Computed values

hexagonal RaNaSb (P-62m, hexagonal); r²SCAN+rVV10; formation energy: -0.98 eV/atom
orthorhombic CuGeAsTe (Pmn21, orthorhombic); r2SCAN meta-GGA; magnetic moment: 0.00 μB/atom